First-principles data

Cu₂O₅Ti₂ [C2/m] / r2SCAN+U / magnetic moment: 0.00 μB/formula unit
Co₆GaN₂Pd [P4/mmm] / DFT-PBE (remark: another spin order may be lower) / magnetic moment per formula unit: 7.02 μB
Cu₃Lu₅NiY [P4mm] / DFT (r2SCAN) (remark: the magnetic order is undecided) / total spin moment: 0.00 μB/formula unit
La₃₁Ti [Pm3̄m] / DFT (r2SCAN) / M_tot per f.u.: 0.00 μB
Ir₁₃Mn₃ [Amm2] / TM (remark: not the ground state) / magnetic moment: 7.76 μB/formula unit
BaF₂SSr [P3m1] / hybrid DFT (HSE06) / net magnetic moment: 0.00 μB per formula unit
CoS2 [Pnnm] / DFT-PBEsol / total magnetic moment: 0.91 μB per formula unit
Ba₂O₁₃Y₂Zn₈ [P1] / DFT (r2SCAN) / total magnetization: 0.00 μB per formula unit